Computed values

Compound & Space group & System & Method & Remark & Result \\
\hline
Pd3CoFe2 & Cmmm, no. 65 & - & DFT (r2SCAN) & - & interband ε2 (3 eV) 14; interband ε2 (5 eV) 6.0 \\
Mo2RuSe4 & P-1, no. 2 & - & r²SCAN+rVV10 & - & lattice thermal conductivity in its best direction at 300 K by the Boltzmann equation in r2SCAN 11.13 W/(m K); share of the lattice thermal conductivity in r2SCAN with dispersion forces at 300 K that is left in grains of 50 nm 30 % \\
ScBi3O6 & R-3, no. 148 & n-type conduction & r²SCAN + SOC & - & Seebeck coefficient at 900 K (doping 1e+18 per cm³) -728 μV/K; Seebeck coefficient at 900 K (doping 1e+19 per cm³) -530 μV/K; Seebeck coefficient at 900 K (doping 1e+20 per cm³) -333 μV/K; Seebeck coefficient at 900 K (doping 1e+21 per cm³) -143 μV/K \\
CH3Cl & P21/c & at 2 GPa & r²SCAN+D3(BJ) & doubtful & hole mass (harmonic mean over directions) 2.311 m_e \\
CdCuAgSiS4 & I-4, no. 82 & - & AMSET without the carriers' screening of phonons (r²SCAN's bands fitted to HSE06's, with spin-orbit coupling) & - & mobility of holes at 300 K by AMSET 16 cm²/(V s); peak power factor with holes at 300 K by AMSET 9.4 μW/(cm K²); Seebeck coefficient with 10¹⁹ holes per cm³ at 300 K by AMSET 395 μV/K; peak figure of merit with holes at 300 K for an assumed lattice 0.23; mobility of holes at 300 K by AMSET along the second-best axis 16 cm²/(V s); rate at which polar phonons scatter holes in the pure crystal at 300 K 87.6 per ps \\
GaZn3Cu4La2 & P-4m2, no. 115 & - & DFT (r2SCAN) & - & width of hyperbolic range 0.00 eV; mean interband ε2 from 800 to 2500 nm 52 \\
NbLi4KO5 & P-1, no. 2 & substitutional Mg impurity at the Li site, 2i position, fractional coordinates 0.16, -0.0, 0.38 & r²SCAN with HSE06 band edges & further charges may be stable & transition level above valence band (+1/0) 4.66 eV; transition level below conduction band (+1/0) 0.93 eV \\
anti-NiAs-type NbN & - & - & DFT (r2SCAN) & - & phonon energy below which half of the resistivity at 77 K lies 23 meV \\
Mo2InKO8 & Pnma, no. 62 & - & hybrid DFT (HSE06) & - & calculated band gap 5.30 eV \\
CuRuZrSc & F-43m, no. 216 & - & mBEEF & doubtful & mean Fermi velocity 4.693 10⁵ m/s \\
V6CoBa7O21Cl4 & Cmcm, no. 63 & - & r²SCAN+U & - & magnetisation 0.053 T \\
Ga4Mo(110) surface & Im-3m, no. 229 & terminated by MoGa2 over 2 Ga & DFT (r2SCAN) & - & work function 4.11 eV \\
AlCa2GeP & P2_1/m, no. 11 & - & hybrid DFT (HSE06) & - & calculated band gap 0.44 eV \\
SnFe6Y12 & Im-3, no. 204 & - & DFT (r2SCAN) & - & elastic constant (C11) 84.6 GPa; elastic constant (C12) 40.1 GPa; elastic constant (C44) 29.9 GPa \\
Sn2GeO6 & P42/mnm & - & DFT (r2SCAN) & - & density 6.74 g/cm³; energy above competing phases 28 meV/atom; cohesive energy 4.87 eV/atom \\
a-Al24.8Si9Sr5.5O60.7 & - & - & DFT (r2SCAN) & a learned potential made the glass & formation energy -3.130 eV/atom \\